{"formula": "ZrNi2Rh", "sg": "P4/mmm", "xc": "r2SCAN meta-GGA", "colour CIELAB (L*)": 83, "colour CIELAB (a*)": -2, "colour CIELAB (b*)": -2, "colour CIELAB (C*)": 3}
{"formula": "As2Te", "sg": "P-3m1", "xc": "r2SCAN+rVV10", "colour CIELAB (L*)": 88, "colour CIELAB (a*)": 0.00, "colour CIELAB (b*)": -4, "colour CIELAB (C*)": 4}